Calculated properties

[r2SCAN + SOC] tetragonal ordered Mg0.2Hg0.8Se (space group I-4m2, no. 119) (remark: The undoped crystal's own electrons and holes change the coefficient by 10 μV/K or more up to 10¹⁹ per cm³ at 300 K, up to 10²⁰ at 600 K and up to 10²⁰ at 900 K, and the second set's often at heavier doping and lower temperature too. Those values, of which some even have their sign reversed, hang on the gap, and on giving electrons and holes the same relaxation time. r2SCAN can close a real gap. HSE06 gives these bands a gap of 0.32 eV): intrinsic σ/τ at 300 K = 0.53 ×10¹⁸ per Ω m s, intrinsic σ/τ at 600 K = 1.5 ×10¹⁸ per Ω m s, intrinsic σ/τ at 900 K = 2.7 ×10¹⁸ per Ω m s
[r2SCAN + SOC] YbMg2Bi2 (space group P-3m1) (remark: The undoped crystal's own electrons and holes change the coefficient by 10 μV/K or more up to 10²¹ per cm³ at 300 K, up to 10²¹ at 600 K and up to 10²¹ at 900 K, and the second set's often at heavier doping and lower temperature too. Those values, of which some even have their sign reversed, hang on the overlap, and on giving electrons and holes the same relaxation time. r2SCAN can close a real gap; The holes are so heavy that they may hop rather than move in bands, which the calculation assumes): intrinsic σ/τ at 300 K = 23 ×10¹⁸ per Ω m s, intrinsic σ/τ at 600 K = 49 ×10¹⁸ per Ω m s, intrinsic σ/τ at 900 K = 76 ×10¹⁸ per Ω m s
[HSE06 + SOC] CsMo3S3 (space group P63/m): undoped electrical conductivity over relaxation time along the a axis at 300 K = 0.0030 ×10¹⁸ per Ω m s, undoped electrical conductivity over relaxation time along the a axis at 600 K = 0.0065 ×10¹⁸ per Ω m s, undoped electrical conductivity over relaxation time along the a axis at 900 K = 0.0099 ×10¹⁸ per Ω m s, undoped electrical conductivity over relaxation time along the c axis at 300 K = 190 ×10¹⁸ per Ω m s, undoped electrical conductivity over relaxation time along the c axis at 600 K = 230 ×10¹⁸ per Ω m s, undoped electrical conductivity over relaxation time along the c axis at 900 K = 240 ×10¹⁸ per Ω m s
[r2SCAN + SOC] alpha-Hg2MoO4 (space group C2/c): intrinsic conductivity per unit relaxation time (σ/τ) along the best-conducting principal axis at T = 900 K = 0.00015 ×10¹⁸ per Ω m s, second-largest eigenvalue of the σ/τ tensor at zero doping and 900 K = 0.00010 ×10¹⁸ per Ω m s, undoped electrical conductivity normalised by relaxation time τ (third principal axis, 900 K) = 5.5e-05 ×10¹⁸ per Ω m s
[HSE06 + SOC] Ta2Rh2InSb (space group I-42d): intrinsic σ/τ at 600 K = 4.4e-05 ×10¹⁸ per Ω m s, intrinsic σ/τ at 900 K = 0.0045 ×10¹⁸ per Ω m s
[r2SCAN + SOC] trigonal Ca2In2S5 (space group P-3m1, no. 164) (remark: The undoped crystal's own electrons and holes change the coefficient by 10 μV/K or more up to 10¹⁸ per cm³ at 900 K, and the second set's often at heavier doping and lower temperature too. Those values hang on the gap, and on giving electrons and holes the same relaxation time. r2SCAN usually makes a gap too narrow. HSE06 gives these bands a gap of 1.64 eV): intrinsic σ/τ at 600 K = 9.6e-05 ×10¹⁸ per Ω m s, intrinsic σ/τ at 900 K = 0.0060 ×10¹⁸ per Ω m s
[r2SCAN + SOC] orthorhombic Zn2SnSiN4 (space group Pmn21, no. 31): intrinsic σ/τ at 900 K = 0.00039 ×10¹⁸ per Ω m s
[r2SCAN + SOC] orthorhombic NiSiTe (space group Pca21, no. 29) (remark: The undoped crystal's own electrons and holes change the coefficient by 10 μV/K or more up to 10²¹ per cm³ at 300 K, up to 10²¹ at 600 K and up to 10²¹ at 900 K, and the second set's often at heavier doping and lower temperature too. Those values hang on the overlap, and on giving electrons and holes the same relaxation time. r2SCAN can close a real gap. HSE06 gives these bands no gap): intrinsic σ/τ at 300 K = 44 ×10¹⁸ per Ω m s, intrinsic σ/τ at 600 K = 49 ×10¹⁸ per Ω m s, intrinsic σ/τ at 900 K = 56 ×10¹⁸ per Ω m s
[r2SCAN + SOC] monoclinic Ba4Bi2O (space group P21/m, no. 11) (remark: The undoped crystal's own electrons and holes change the coefficient by 10 μV/K or more up to 10¹⁸ per cm³ at 600 K and up to 10¹⁹ at 900 K, and the second set's often at heavier doping and lower temperature too. Those values hang on the gap, and on giving electrons and holes the same relaxation time. r2SCAN usually makes a gap too narrow. HSE06 gives these bands a gap of 0.61 eV): undoped electrical conductivity normalised by relaxation time τ (third principal axis, 300 K) = 4.6e-06 ×10¹⁸ per Ω m s, undoped electrical conductivity normalised by relaxation time τ (third principal axis, 600 K) = 0.0055 ×10¹⁸ per Ω m s, undoped electrical conductivity normalised by relaxation time τ (third principal axis, 900 K) = 0.071 ×10¹⁸ per Ω m s
[HSE06 + SOC] trigonal InGeSe3 (space group P-31m, no. 162): intrinsic σ/τ at 900 K = 0.0017 ×10¹⁸ per Ω m s
[HSE06 + SOC] pyrargyrite Ag3SbS3 (space group R3c, no. 161): intrinsic σ/τ at 900 K = 0.00085 ×10¹⁸ per Ω m s
[HSE06 + SOC] RhSbP (space group P21/c): intrinsic conductivity per unit relaxation time (σ/τ) along the best-conducting principal axis at T = 600 K = 0.015 ×10¹⁸ per Ω m s, intrinsic conductivity per unit relaxation time (σ/τ) along the best-conducting principal axis at T = 900 K = 0.33 ×10¹⁸ per Ω m s, second-largest eigenvalue of the σ/τ tensor at zero doping and 600 K = 0.0080 ×10¹⁸ per Ω m s, second-largest eigenvalue of the σ/τ tensor at zero doping and 900 K = 0.17 ×10¹⁸ per Ω m s, undoped electrical conductivity normalised by relaxation time τ (third principal axis, 600 K) = 0.0056 ×10¹⁸ per Ω m s, undoped electrical conductivity normalised by relaxation time τ (third principal axis, 900 K) = 0.14 ×10¹⁸ per Ω m s